DFT results

Calculations on GaTi2N MAX phase (600 K) with r2SCAN meta-GGA (remark: metallic, and in good metals electrons carry most of the heat; by r2SCAN, their part is 33 W/(m K) at 300 K; the lattice part leaves out scattering by electrons, so may be too high) yield a lattice thermal conductivity (k_L) of 8.4 W/(m K), a κ_lat without phonon-isotope scattering of 8.6 W/(m K), a phonon thermal conductivity for a grain size of 100 nm of 5.8 W/(m K), a thermal diffusivity of the lattice of 2.8 mm²/s, a volumetric heat capacity at constant volume of 3.03 MJ/(m³ K) and a heat-capacity-weighted anharmonic phonon linewidth as a percentage of frequency of 1.8.

Calculations on AgAlF6 (space group R-3) with r2SCAN meta-GGA yield a mass density of 4.407 g/cm³, a mean nearest-neighbor separation of 1.842 Å, a unit cell dimension a of 4.899 Å, a length of lattice vector c of 13.53 Å and an Al-site bond length averaged over the 6 nearest neighbours of 1.807 Å.

Calculations on Co2LaSbAs (space group P4/nmm) with r2SCAN meta-GGA yield a partial DOS of As 4p states at E_F per eV and As atom of 0.17.

With r2SCAN+rVV10, we obtain for ULa3Na3Te8 (space group R-3m) a magnetic moment of 0.1 μB/atom.

With HSE06 hybrid DFT, we obtain for AuK3Br2 (space group I4/mmm) a theoretical energy band gap of 3.5 eV.

With HSE06 hybrid DFT, we obtain for a vacancy of Si next to interstitial O in 4H-SiC (space group P63mc) (remark: v_Si–O_i(-2) can rearrange into a lower defect; v_Si–O_i can rearrange into a lower defect; v_Si can rearrange into a lower defect) a binding energy of the complex (positive if bound) for V_Si[2−] + O_i[0] ⇌ (V_Si-O_i)[2−] of 2.41 eV.

Calculations on Al2Rh4MgSc (space group P4/mmm) with r2SCAN meta-GGA yield a ħω_max of 48 meV.

With r2SCAN with HSE06 band edges, we obtain for an O vacancy (V_O) in Ag2BaO2 (space group I41/amd) a zero-phonon line for electron capture in charge state +1 of 1.90 eV, a Franck-Condon shift d_FC for capture of an electron by a center of charge +1 of 0.35 eV, a mean energy of the phonons coupled to electron capture by a center of charge +1 of 32 meV, a HR factor S, lower limit (e⁻ capture, charge state +1) of 11.1, a classical electron capture barrier for charge state +1 of 1.70 eV and a PL peak position for radiative electron capture by the +1 charge state of 1.55 eV.